{"compound": "Ba3Sc4O9", "space_group": "R-3m", "method": "DFT-PBEsol", "conventional cell volume (hexagonal axes, 48 atoms) [Å³]": 677.4, "volume per atom [Å³]": 14.11}
{"compound": "L12 Fe3Ga", "space_group": "Pm-3m", "method": "HSE03", "cell volume (4 atoms) [Å³]": 51.10, "volume per atom [Å³]": 12.77}
{"compound": "AuGeNbO5", "space_group": "P3", "method": "DFT-r2SCAN", "unit cell volume [Å³]": 859.0, "number of formula units Z": 9}
{"compound": "Li2PdO2", "space_group": "Immm", "method": "DFT-PBE", "volume of the unit cell [Å³]": 106.3, "number of formula units Z": 2, "volume per atom [Å³]": 10.63}